Simulation summary

According to r²SCAN, Ca₃CuAl₃Si₂ [P6̄2m] has a Ca 3d contribution to N(E_F) in states per eV per Ca atom of 0.14, a Cu 3d contribution to N(E_F) in states per eV per Cu atom of 0.11, an Al 3p contribution to N(E_F) in states per eV per Al atom of 0.19 and a Si 3p contribution to N(E_F) in states per eV per Si atom of 0.19.

At the r²SCAN+rVV10 level, ZrSnSe₄ [Pmn2₁] shows a Zr 4d orbital occupancy per atom of 2.6, a Sn 5s orbital occupancy per atom of 1.3, a centroid of the occupied Sn 5s PDOS (E_F = 0) of -7.72 eV, a Sn 5p orbital occupancy per atom of 2.0, a Se 4p orbital occupancy per atom of 4.5 and a centroid of the occupied Se 4p PDOS (E_F = 0) of -2.18 eV.

According to r²SCAN+rVV10, C₁₃H₁₄FIN₂ [P1̄] has an E_hull of 258 meV per atom, a cohesion energy of 4.76 eV/atom, a mass density of 1.83 g/cm³ and a spin-orbit-corrected formation energy per atom of -0.087 eV/atom.

At the r²SCAN level, Ta₅Nb₄Au [P4/mmm] shows a minimum tantalum–niobium bond distance d_min of 2.80 Å and a minimum tantalum–gold bond distance d_min of 2.88 Å.

According to HSE06, on the structure from r²SCAN, Gd₂ZrO₅ [C2/c] has an ε_∞ of 4.07.

At the HSE06 level, C₁₆H₁₄Ag₂CuN₆ [C2/c] shows a calculated band gap of 2.98 eV.

According to r²SCAN, ordered K₁.₅Na₀.₅MoO₄ [C2/c] has a percent change in lattice parameter a per 1% change in volume of 0.48, a percent change in lattice parameter b per 1% change in volume of 0.24 and a percent c-axis strain at 1% volumetric strain of 0.28.

According to PBEsol, a Hg_Zn center in Pt₅PdZn₂ [Pbam] (1 in 8) has a substitution energy of 1.38 eV.

According to HSE06, the Y_Hf-Ga_Hf complex in ordered Hf₀.₅Zr₀.₅O₂ [Pc] (an ordered alloy) has a binding energy E_b (E_F = E_v + E_g/2, energy released on pairing) of -0.06 eV.

According to r²SCAN, FePt₄ [I4/m] has an average volume per atom of 14.8 Å³ per atom.

At the r²SCAN level, the 119Sn Mössbauer resonance in Au₄In₂SnBi [Fmmm] shows a Sn isomer shift relative to CaSnO₃ or SnO₂ of 2.35 mm/s, a Mössbauer quadrupole splitting of tin of 0.63 mm/s, a V_zz at the Sn nucleus of -6.95 ×10²¹ V/m² and an electric field gradient asymmetry η at the tin nucleus of 0.74.

In the lab, CaMn2O4 (orthorhombic, Pbcm) shows an ordered moment of 3.6 μB (for Mn, 4.2 K). At the r²SCAN+U level, CaMn₂O₄ [Cmcm] shows a largest local spin moment inside an integration sphere of 3.31 Bohr magnetons and an energy of the lowest competing magnetic order relative to the lowest altermagnetic order of -26 meV per magnetic atom.

At the r²SCAN+rVV10 level, V2Te3Se [C2/m] shows a V 3d orbital occupancy per atom of 3.9, a centroid of the occupied V 3d PDOS (E_F = 0) of -1.91 eV, a Te 5s orbital occupancy per atom of 1.9, a centroid of the occupied Te 5s PDOS (E_F = 0) of -11.18 eV, a Te 5p orbital occupancy per atom of 4.3 and a centroid of the occupied Te 5p PDOS (E_F = 0) of -2.82 eV.

At the SevenNet-l3i5 (machine-learned potential) level, Fe₂C [I4/mcm] shows a lowest optical phonon frequency at Γ (imaginary shown as negative) of 39.41 cm-1.

At the r²SCAN level, SrMgAu4Zn2 [R-3m] shows a shear modulus G of 21.3 GPa, a Young's modulus E of 58.0 GPa, a Poisson's ratio σ of 0.36, a mass density of 10.7 g/cm³, a modulus of hydrostatic compression of 67.9 GPa and an A_U of 2.8.

According to r²SCAN and HSE06, Cs₄IrO₄ [C2/m] has a static relative permittivity of 9.8.